We ran DFT (r2SCAN) on Ti4In2C [I41/amd] and found that its modulus of elasticity in shear is 75 GPa and its E-modulus is 188 GPa.

When LiLuS2 [R-3m] is calculated with hybrid DFT (HSE06), the effective mass of electrons is 0.40 m₀.

We ran BLYP on Ag2HgZrS2TeSe [P1] and found that its calculated E_gap is 0.4 eV.

When Sr2Ca3Sb4 [P21/c] is calculated with HSE06 with spin–orbit coupling, the intrinsic S(300 K) along the σ_max axis is 155 μV K⁻¹, the intrinsic S(600 K) along the σ_max axis is 51 μV K⁻¹, the intrinsic S(900 K) along the σ_max axis is 4 μV K⁻¹, the S (undoped, second-best conducting axis, 300 K) is -649 μV K⁻¹, the S (undoped, second-best conducting axis, 600 K) is -474 μV K⁻¹ and the S (undoped, second-best conducting axis, 900 K) is -388 μV K⁻¹.